Computed values

We ran DFT-r2SCAN on CaMnBeP<sub>2</sub> (P-3m1, trigonal) and found that its unit-cell volume (Z = 2) is 176.8 Å³ and its volume per atom is 17.68 Å³.

When BiSc<sub>3</sub>In<sub>2</sub>N<sub>6</sub> (P3m1, trigonal) is calculated with HSEsol, the unit-cell volume is 147.6 Å³ and the number of atoms in the cell is 12.

When Rb<sub>2</sub>OsRe<sub>2</sub>O<sub>12</sub> (I4<sub>1</sub>/a, tetragonal) is calculated with DFT-r2SCAN, the unit-cell volume (Z = 4) is 1345 Å³ and the volume per atom is 19.78 Å³.

We ran r2SCAN+U on MnFe<sub>2</sub>IrO<sub>6</sub> (Pna2<sub>1</sub>, orthorhombic) and found that its unit-cell volume (Z = 4) is 439.2 Å³.

We ran rev-vdW-DF2 on Tl4Ga4SSe7 (Pm) and found that its unit-cell volume (16 atoms) is 439.5 Å³.

When Nb5Ag (P2/m) is calculated with PET-MAD-S 1.6 (machine-learned potential), the unit-cell volume is 107.5 Å³ and the number of atoms in the cell is 6.

We ran optB86b-vdW on YPtAu2 (P4/mmm) and found that its unit-cell volume (Z = 1) is 75.56 Å³.

When In<sub>3</sub>AlPSb<sub>3</sub> (Pmm2, orthorhombic) is calculated with PET-OMAD-S (machine-learned potential), the unit-cell volume is 245.5 Å³ and the number of formula units Z is 1.